DFT results

* K8Bi2Se (space group Immm): r2SCAN+rVV10 K–Se nearest-neighbor distance 3.25 Å, distance between nearest potassium atoms 3.49 Å, K–Bi nearest-neighbor distance 3.63 Å